rock-salt hafnium nitride
functional: AM05
volume of the conventional unit cell: 91.11 Å³
number of atoms in the cell: 8
volume per atom: 11.39 Å³

Ir₄TiHf₃ (Imm2, No. 44)
functional: DFT-r2SCAN
volume of the conventional unit cell: 268.0 Å³
number of formula units Z: 2
volume per atom: 16.75 Å³

C₁₆H₁₂O₂S₉ (P-1, No. 2)
functional: r²SCAN+rVV10
volume of the unit cell: 968.8 Å³
number of formula units Z: 2

AlYCO (R-3m, No. 166)
functional: HSE12
unit cell volume (hexagonal axes, Z = 6): 317.2 Å³

Sc₃YS₄ (Pm-3m, No. 221)
functional: PET-OMAD-S (machine-learned potential)
cell volume: 143.9 Å³
number of formula units Z: 1

GaZnAu₂La (F222, No. 22)
functional: DFT-HSE06
unit-cell volume: 425.1 Å³
number of atoms in the cell: 20

gray antimony (Sb)
functional: DFT-PBEsol
unit cell volume (hexagonal axes, 6 atoms): 177.3 Å³
volume per atom: 29.56 Å³

B33 ZrCu
functional: PET-OMat-S (machine-learned potential)
conventional cell volume (Z = 4): 140.0 Å³

PtPdMn (I4/mmm, No. 139)
functional: DFT-r2SCAN
volume of the unit cell: 356.9 Å³
number of atoms in the cell: 24

TaVO5 (I4mm)
functional: PW91
unit cell volume: 241.7 Å³
number of formula units Z: 2

Li4NiBiO6 (C2/c)
functional: PBE+U
volume of the conventional unit cell (Z = 4): 477.1 Å³

Hf₄LuN₅ (I4/m, No. 87)
functional: DFT-r2SCAN
volume of the unit cell (Z = 2): 236.6 Å³

CuLa₂Si (Amm2, No. 38)
functional: DFT-r2SCAN
unit-cell volume (8 atoms): 206.1 Å³

CuYKO₃ (Imm2, No. 44)
functional: DFT-PBEsol
unit cell volume: 157.5 Å³
number of atoms in the cell: 12

Zn₂GeS₄ (I-4, No. 82)
functional: r²SCAN+rVV10
cell volume: 283.9 Å³
number of formula units Z: 2

Al₆As₂PSb₃ (Cm, No. 8)
functional: PET-OMat-S (machine-learned potential)
cell volume: 630.8 Å³
number of atoms in the cell: 24